DFT results

FeSb2O6 (space group P42/mnm) | r2SCAN+U | elastic shear modulus 98.3 GPa | elastic modulus (E) 253 GPa
BaYCuSe3 (space group Cmcm, orthorhombic) | r2SCAN+rVV10 | elastic shear modulus 29 GPa | elastic modulus (E) 73 GPa
FeSeS (space group Pmn21, orthorhombic) | r²SCAN | elastic shear modulus 116 GPa | elastic modulus (E) 271 GPa
YAu2Ga2 (space group I4/mmm, tetragonal) | r²SCAN | elastic shear modulus 28 GPa | elastic modulus (E) 78 GPa